MgO8P2Pb (#12), with the lattice vectors of MgSnP2O8 by B3PW91 -> calculated direct band gap 3.208 eV
Cs2MnO4 (#62) by r2SCAN+U -> rms atomic displacement of cesium per Cartesian direction at 0 K 0.048 Å, rms atomic displacement of manganese per Cartesian direction at 0 K 0.046 Å, rms atomic displacement of oxygen per Cartesian direction at 0 K 0.077 Å